Within EAM (force field), AgAu (space group P6̄m2) is found to have a unit cell volume of 33.70 Å³ and a number of formula units Z of 1.
Si₃Sn (space group P3m1) was studied in PET-MAD-S 1.6 (machine-learned potential), where its volume of the unit cell (4 atoms) equals 94.24 Å³.
Within r2SCAN+rVV10, H₃₀Si₁₄C₆O₂₅ (space group P6̄) is found to have a unit cell volume (75 atoms) of 966.0 Å³ and a volume per atom of 12.88 Å³.
Within DFT (PBEsol), Cr₂Te₄V (space group C2/m) is found to have a volume of the conventional unit cell (Z = 2) of 332.9 Å³.
HfMgScZr₃ (space group P2₁/m) was studied in DFT (r2SCAN), where its cell volume V equals 282.4 Å³ and its number of atoms in the cell equals 12.
Within MACE-MPA-0 (machine-learned potential), CdHg2MgTe4 (space group I-4) is found to have a volume of the unit cell of 582.0 Å³ and a number of formula units Z of 2.
Within DFT (r2SCAN), GeSi₃Sn₄ (space group Pmm2) is found to have a volume of the conventional unit cell of 219.6 Å³ and a number of atoms in the cell of 8.
TiRuTe (space group F-43m) was studied in N12, where its unit cell volume (Z = 4) equals 219.5 Å³.
Te₄W₃ (space group P6₃/m) was studied in DFT (r2SCAN), where its unit cell volume (14 atoms) equals 343.3 Å³.
Within DFT (PBEsol), YNi (space group Pm-3m) is found to have a volume of the unit cell (Z = 1) of 37.00 Å³ and a volume per atom of 18.50 Å³.
Within DFT (PBE), SSeTe₄Zn₆ (space group C222) is found to have a unit-cell volume (24 atoms) of 643.5 Å³.
Within GFN1-xTB (tight binding), As₅In₆P (space group Pm) is found to have a unit cell volume of 333.8 Å³ and a number of atoms in the cell of 12.
Within AM05, GeNi₂Si₃W₂ (space group P4mm) is found to have a unit-cell volume of 102.5 Å³, a number of atoms in the cell of 8 and a volume per atom of 12.81 Å³.
Within MACE-MPA-0 (machine-learned potential), GeMgS₄Zn₂ (space group Pmm2) is found to have a unit cell volume (8 atoms) of 202.4 Å³.
CaGa₄Pt₆Sr (space group P6/mmm) was studied in r2SCAN+SOC, where its unit cell volume equals 216.0 Å³ and its number of atoms in the cell equals 12.
RbKMn2Cl6 (space group Cmmm) was studied in DFT (PBEsol), where its cell volume V equals 488.0 Å³ and its number of atoms in the cell equals 20.
Within DFT (r2SCAN), Ba₂CdO₆U (space group Fm3̄m) is found to have a unit cell volume of 649.5 Å³ and a number of atoms in the cell of 40.
MoC (space group P63/mmc) was studied in hybrid DFT (HSE06), where its unit cell volume (Z = 2) equals 40.90 Å³.
As₇In₈Sb (space group I4̄2m) was studied in MACE-MPA-0 (machine-learned potential), where its unit cell volume equals 975.7 Å³ and its number of formula units Z equals 2.
Within DFT (LDA), AlB2-type yttrium diboride is found to have a unit cell volume of 34.62 Å³ and a number of formula units Z of 1.
Within r2SCAN+rVV10, PdSb₁₈Te₉ (space group P2/m) is found to have a unit-cell volume of 1750 Å³ and a number of formula units Z of 2.
Within GFN1-xTB (tight binding), alpha-Sn (space group Fd-3m) is found to have a conventional cell volume of 275.5 Å³, a number of atoms in the cell of 8 and a volume per atom of 34.43 Å³.
N₂VZr (space group Pmmn) was studied in DFT (PBE), where its cell volume equals 84.87 Å³, its number of atoms in the cell equals 8 and its volume per atom equals 10.61 Å³.
ZrSiSe (space group I4/mmm) was studied in r2SCAN+rVV10, where its unit cell volume (Z = 8) equals 444.0 Å³.
Within PET-OMat-S (machine-learned potential), AgNiAl2 (space group P-6m2) is found to have a conventional cell volume (Z = 1) of 58.46 Å³.
As₃GaIn₄Sb₂ (space group R3m) was studied in SOGGA, where its unit cell volume (hexagonal axes) equals 879.6 Å³ and its number of atoms in the cell equals 30.
RhBe2 (space group I4/mmm) was studied in DFT (r2SCAN), where its unit-cell volume equals 59.16 Å³ and its number of formula units Z equals 2.
Hg₂Pt (space group P4/mmm) was studied in vdW-DF2, where its unit cell volume equals 79.17 Å³ and its number of formula units Z equals 1.
Within rVV10, Ag₂Zr (space group I4/mmm) is found to have a cell volume (6 atoms) of 117.4 Å³ and a volume per atom of 19.56 Å³.
Ta3Nb2Si3C2 (space group Imm2) was studied in DFT (PBEsol), where its volume of the conventional unit cell (Z = 2) equals 286.2 Å³.
Li6BeON2 (space group R-3m) was studied in hybrid DFT (HSE06), where its conventional cell volume (hexagonal axes, Z = 3) equals 264.3 Å³.
Within DFT (r2SCAN), Mn₃Sn (space group Pm3̄n) (remark: not the ground state) is found to have a volume of the unit cell (Z = 2) of 134.8 Å³.